Computed values

hexagonal CaGaSc (space group No. 194) | HSE06 | unit cell volume (6 atoms) 143.7 Å³
double perovskite InO6Sr2Ta | PBEsol | unit cell volume (Z = 2) 267.1 Å³
monoclinic BrCa2ClFe2O4 (space group No. 8) | CHGNet 0.3.0 (machine-learned potential) | unit cell volume (20 atoms) 349.0 Å³
monoclinic BaGd2Se3 (space group No. 12) | MACE-MPA-0 (machine-learned potential) | unit cell volume (12 atoms) 340.9 Å³ | volume per atom 28.41 Å³
tetragonal Ga2Hf2MoV (space group No. 115) | HISS | unit cell volume (6 atoms) 101.3 Å³ | volume per atom 16.88 Å³
hexagonal Cu2InSn3 (space group No. 187) | r²SCAN | unit cell volume (Z = 1) 130.2 Å³
Nb3Hf2Ta3C8 (space group P2/m) | MACE-MPA-0 (machine-learned potential) | unit cell volume 185.1 Å³ | number of atoms in the cell 16
orthorhombic AgBaLuSe3 (space group No. 63) | PBEsol | unit cell volume 607.8 Å³ | number of formula units Z 4 | volume per atom 25.32 Å³
body-centered cubic Li | PBEsol | unit cell volume (2 atoms) 40.29 Å³ | volume per atom 20.14 Å³
rhombohedral Co11Ti2 (space group No. 166) | r²SCAN | unit cell volume (hexagonal axes, 39 atoms) 454.7 Å³ | volume per atom 11.66 Å³
tetragonal Cl6InLiRb2 (space group No. 123) | PET-OMat-S (machine-learned potential) | unit cell volume (Z = 1) 291.3 Å³
hexagonal AlPdZn2 (space group No. 194) | optB86b-vdW | unit cell volume 123.8 Å³ | number of formula units Z 2
Nb2Se (space group P4/nmm) | r²SCAN+D3(BJ) | unit cell volume 112.6 Å³ | number of formula units Z 2
tetragonal FeO12Pb4RuTa2 (space group No. 139) | r²SCAN | unit cell volume (Z = 2) 515.6 Å³
Fe6BAs2 (space group P-62m) | r²SCAN | unit cell volume (Z = 1) 105.1 Å³
tetragonal AlTe4V (space group No. 82) | PBEsol | unit cell volume (12 atoms) 372.0 Å³
cubic InLaSnY (space group No. 216) | PET-OMat-S (machine-learned potential) | unit cell volume (Z = 4) 463.5 Å³ | volume per atom 28.97 Å³
BaHSeBr (space group Cmc21) | r²SCAN | unit cell volume (Z = 4) 492.2 Å³
orthorhombic Hf3OZn (space group No. 63) | vdW-DF3-opt2 | unit cell volume 318.8 Å³ | number of atoms in the cell 20
rhombohedral Bi2O6PbZn (space group No. 146) | PBEsol | unit cell volume (hexagonal axes) 846.4 Å³ | number of atoms in the cell 60 | volume per atom 14.11 Å³
ZrAuGa (space group Pnma) | PET-OMat-S (machine-learned potential) | unit cell volume 222.2 Å³ | number of atoms in the cell 12
Ir8Li3MgGe4 (space group I4/mmm) | PET-OMAD-S (machine-learned potential) | unit cell volume (32 atoms) 422.3 Å³
monoclinic Cl5FKNa2Pd (space group No. 8) | r²SCAN | unit cell volume (20 atoms) 478.4 Å³
monoclinic EuGd2Te4 (space group No. 10) | r²SCAN+rVV10 | unit cell volume 249.8 Å³ | number of formula units Z 1